{"compound": "monoclinic La2 O5 V1", "space_group": "No. 14", "method": "r2SCAN+U", "cell volume [Å³]": 492.8, "number of atoms in the cell": 32}
{"compound": "rhombohedral As1 Br1 Hg2", "space_group": "No. 160", "method": "PET-OMat-S (machine-learned potential)", "unit cell volume (hexagonal axes) [Å³]": 406.0, "number of atoms in the cell": 12}
{"compound": "trigonal As2 Ga3 Sb1", "space_group": "No. 156", "method": "PET-MAD-S 1.6+D3(BJ) (machine-learned potential)", "cell volume V [Å³]": 146.4, "number of atoms in the cell": 6, "volume per atom [Å³]": 24.40}
{"compound": "orthorhombic Ag2 Ge1 S3", "space_group": "No. 36", "method": "vdW-DF2", "volume of the unit cell (24 atoms) [Å³]": 609.4, "volume per atom [Å³]": 25.39}
{"compound": "tetragonal Al2 In1 N4 Sc1", "space_group": "No. 99", "method": "PBEsol", "cell volume V [Å³]": 82.39, "number of formula units Z": 1, "volume per atom [Å³]": 10.30}
{"compound": "In2BAlN4", "space_group": "P3m1", "method": "SevenNet-0 (machine-learned potential)", "cell volume (8 atoms) [Å³]": 98.12, "volume per atom [Å³]": 12.27}
{"compound": "trigonal Be2 Cd1 O4 Zn1", "space_group": "No. 156", "method": "r2SCAN+D3(BJ)-ATM", "cell volume (8 atoms) [Å³]": 79.90}
{"compound": "orthorhombic Hg3 S1 Se2", "space_group": "No. 44", "method": "Stillinger-Weber (force field)", "volume of the conventional unit cell (Z = 2) [Å³]": 325.1}
{"compound": "orthorhombic As1 Be4 K1 Se3", "space_group": "No. 38", "method": "rev-vdW-DF2", "cell volume V [Å³]": 385.0, "number of formula units Z": 2}
{"compound": "niggliite (PtSn)", "method": "rVV10", "volume of the unit cell (4 atoms) [Å³]": 86.40}
{"compound": "orthorhombic Gd2 S5 Sn1", "space_group": "No. 55", "method": "r2SCAN", "unit cell volume (16 atoms) [Å³]": 339.8}
{"compound": "rhombohedral B2O3 (boron trioxide)", "space_group": "No. 167", "method": "r2SCAN+rVV10", "volume of the conventional unit cell (hexagonal axes, Z = 6) [Å³]": 289.5}
{"compound": "CuAg3", "space_group": "Pm-3m", "method": "PBEsol", "unit cell volume [Å³]": 61.60, "number of atoms in the cell": 4}
{"compound": "orthorhombic Al1 Ru2 Y2", "space_group": "No. 71", "method": "r2SCAN", "unit cell volume [Å³]": 200.3, "number of atoms in the cell": 10}
{"compound": "RuPt2Zn", "space_group": "I-4m2", "method": "MS2", "cell volume V (8 atoms) [Å³]": 112.8}
{"compound": "triclinic Ba2 Bi1 Ni8 O32 Sr2 V7", "space_group": "No. 1", "method": "r2SCAN+U", "cell volume V [Å³]": 639.1, "number of atoms in the cell": 52}
{"compound": "orthorhombic Mo2 P4 Ta1 W1", "space_group": "No. 25", "method": "SevenNet-l3i5 (machine-learned potential)", "volume of the unit cell [Å³]": 119.5, "number of atoms in the cell": 8}
{"compound": "MgHgZn2Te4", "space_group": "P3m1", "method": "PBEsol", "volume of the conventional unit cell [Å³]": 246.7, "number of formula units Z": 1}
{"compound": "Mn3Al2Si3O12", "space_group": "Ia-3d", "method": "HSE06", "conventional cell volume [Å³]": 1566, "number of atoms in the cell": 160}
{"compound": "PbGeSi2O8", "space_group": "Immm", "method": "PET-OMAD-S (machine-learned potential)", "unit cell volume [Å³]": 233.7, "number of formula units Z": 2, "volume per atom [Å³]": 9.737}
{"compound": "rhombohedral KSH (potassium hydrogen sulfide)", "space_group": "No. 160", "method": "r2SCAN+rVV10", "volume of the unit cell (hexagonal axes, 9 atoms) [Å³]": 201.0}
{"compound": "rhombohedral O7 P2 Re1", "space_group": "No. 148", "method": "r2SCANh", "unit cell volume (hexagonal axes) [Å³]": 408.6, "number of atoms in the cell": 30}
{"compound": "trigonal Mn1 Te4 Ti1", "space_group": "No. 164", "method": "r2SCAN+rVV10", "cell volume (6 atoms) [Å³]": 163.5, "volume per atom [Å³]": 27.24}
{"compound": "orthorhombic Ni6 Sb1 Sn1", "space_group": "No. 59", "method": "r2SCAN", "unit cell volume [Å³]": 200.6, "number of atoms in the cell": 16}